{"compound": "Y2Zr3N6", "space_group": "C2/m", "method": "r2SCAN with independent particles and HSE06's gap", "polarization anisotropy of the absorption onset [eV]": 0.29, "ε∞ (IPA)": 8.10, "theoretical maximum solar cell efficiency for a film 30 nm thick [%]": 7.0, "absorption coefficient at 589 nm [per μm]": 0.61}
{"compound": "ordered Mg0.125Zn0.875O", "space_group": "P3m1", "system": "gap: HSE06, wavelength: 532, thickness: 500", "method": "r2SCAN with independent particles and HSE06's gap", "polarization anisotropy of the absorption onset [eV]": 0.09, "absorption coefficient at 532 nm [per μm]": 0.00, "theoretical maximum solar cell efficiency for a film 500 nm thick [%]": 6.8, "ε∞ (IPA)": 3.59, "Abbe number": 11.3}
{"compound": "stannite CuZn2InS4", "method": "r2SCAN+rVV10 with independent particles and HSE06's gap", "polarization anisotropy of the absorption onset [eV]": 0.12, "ε∞ (IPA)": 6.01, "theoretical maximum solar cell efficiency for a film 500 nm thick [%]": 19.5, "absorption coefficient at 589 nm [per μm]": 0.65}